DFT results

With MS1, we obtain for CsYIn2Br6 (R3) a cell volume (hexagonal axes, 30 atoms) of 1284 Å³ and a volume per atom of 42.81 Å³.
Calculations on antimony (Sb) (P4/mmm) with SCAN yield a cell volume (1 atom) of 29.15 Å³.
With BEEF-vdW, we obtain for WIr7 (Fm-3m) a cell volume (Z = 4) of 472.2 Å³.
Calculations on CdZn3O4 (P3m1) with PET-OMat-S (machine-learned potential) yield a cell volume of 107.7 Å³ and a number of formula units Z of 1.
Calculations on BeSi2Sb2 (C2/c) with r2SCAN+rVV10 yield a cell volume of 1864 Å³ and a number of formula units Z of 16.
With r2SCAN, we obtain for Y4Ta2In3C3 (C2/c) a cell volume of 943.2 Å³ and a number of formula units Z of 4.
With PBE+D3(BJ), we obtain for As2CO5 (Imm2) a cell volume of 186.0 Å³ and a number of formula units Z of 2.
Calculations on NbTi3C2Si2 (Pmm2) with r2SCAN yield a cell volume (Z = 1) of 110.6 Å³ and a volume per atom of 13.83 Å³.
Calculations on AgAlSTe (I212121) with MACE-MPA-0 (machine-learned potential) yield a cell volume (Z = 4) of 426.0 Å³.
Calculations on SnCd4Se2Te3 (R3m) with r2SCAN yield a cell volume (hexagonal axes) of 799.8 Å³ and a number of atoms in the cell of 30.
Calculations on hafnium silicate (HfSiO4) (C2/m) with PBE yield a cell volume of 275.1 Å³ and a number of formula units Z of 4.
Calculations on Sr2ScNbO6 (P21/c) with r2SCAN yield a cell volume of 261.8 Å³ and a number of formula units Z of 2.
Calculations on Ga3Al3As2P4 (Cm) with GFN1-xTB (tight binding) yield a cell volume (Z = 2) of 529.9 Å³.
With r2SCAN+rVV10, we obtain for Tl3HgTeO5 (P-1) a cell volume of 382.0 Å³ and a number of formula units Z of 2.
With HSE06, we obtain for Li2CaBr4 (C2/m) a cell volume of 413.2 Å³ and a number of formula units Z of 2.
Calculations on ScZr3N4 (Pm-3m) with PBEsol yield a cell volume of 92.96 Å³ and a number of atoms in the cell of 8.
Calculations on VRh3 (Pm-3m) with LDA yield a cell volume of 52.04 Å³, a number of formula units Z of 1 and a volume per atom of 13.01 Å³.
With PBEsol, we obtain for ordered Cd0.5Zn0.5S (P3m1) a cell volume of 87.71 Å³, a number of atoms in the cell of 4 and a volume per atom of 21.93 Å³.
With r2SCAN+rVV10, we obtain for C4H2CoN2O5S (P21) a cell volume (60 atoms) of 646.2 Å³.
Calculations on MnFe2TiO6 (R3) with r2SCAN+U yield a cell volume (hexagonal axes, 30 atoms) of 314.4 Å³.
Calculations on Dy3GaO6 (Cmc21) with r2SCAN+rVV10 yield a cell volume of 524.4 Å³ and a number of atoms in the cell of 40.
With r2SCAN+U, we obtain for AgCuPdF6 (P42nm) a cell volume (Z = 2) of 237.6 Å³ and a volume per atom of 13.20 Å³.
Calculations on MoRu6Co (Cmm2) with r2SCAN yield a cell volume of 214.5 Å³ and a number of atoms in the cell of 16.
With PBE, we obtain for Cu2AlGaO4 (P-3m1) a cell volume (8 atoms) of 86.36 Å³.